Calculations on CrB-type SrGe [Cmcm] with r2SCAN yield a mean Bader basin volume (Sr) of 21.6 Å³ and a mean Bader basin volume (Ge) of 36.0 Å³.
Calculations on YSc2S3 [Immm, orthorhombic] with r2SCAN yield a mean Bader basin volume (Y) of 14.6 Å³, a mean Bader basin volume (Sc) of 11.1 Å³ and a mean Bader basin volume (S) of 25.5 Å³.
With r2SCAN+rVV10, we obtain for KBa2PaS5 [Immm, orthorhombic] a mean Bader basin volume (K) of 26.0 Å³, a mean Bader basin volume (Ba) of 28.6 Å³, a mean Bader basin volume (Pa) of 18.1 Å³ and a mean Bader basin volume (S) of 36.7 Å³.
With r2SCAN, we obtain for Sr3Ca2Zn2 [C2/m, monoclinic] a mean Bader basin volume (Sr) of 29.7 Å³, a mean Bader basin volume (Ca) of 27.1 Å³ and a mean Bader basin volume (Zn) of 61.0 Å³.